{"compound": "Ca2Pd2CoNiP4", "space_group": "C222", "method": "PBEsol", "mixing enthalpy with respect to I-4m2 CaPdNiP2 and I-4m2 CaPdCoP2 [meV atom⁻¹]": -0.386, "Poisson's ratio from the Hill-averaged bulk and shear moduli": 0.290, "polycrystalline longitudinal sound velocity [km/s]": 5.987, "speed of sound (shear waves, polycrystal) [km/s]": 3.254, "θD from the mean sound velocity [K]": 438.2}